Computed values

| crystal | space group | functional | result |
|---|---|---|---|
| Pt2Rh4V | #12 | r2SCAN meta-GGA | DOS at E_F with SOC 0.92 per eV per atom; SOC-corrected cohesive energy 5.42 eV atom⁻¹ |
| Li2MgPt2Si2 | #166 | r2SCAN meta-GGA | DOS at E_F with SOC 0.26 per eV per atom; SOC-corrected cohesive energy 4.22 eV atom⁻¹ |
| AgAuF | P3m1 | r2SCAN meta-GGA | DOS at E_F with SOC 0.13 per eV per atom |
| C3NTa6 | #146 | r2SCAN meta-GGA | DOS at E_F with SOC 0.45 per eV per atom; SOC-corrected cohesive energy 8.04 eV atom⁻¹ |
| CHf6O | #163 | r2SCAN meta-GGA | DOS at E_F with SOC 0.23 per eV per atom; SOC-corrected cohesive energy 6.82 eV atom⁻¹ |
| Pt12Si7Y2 | #147 | r2SCAN meta-GGA | DOS at E_F with SOC 0.26 per eV per atom; SOC-corrected cohesive energy 5.80 eV atom⁻¹ |
| AgCa2Pt3Si4 | #115 | r2SCAN meta-GGA | DOS at E_F with SOC 0.38 per eV per atom |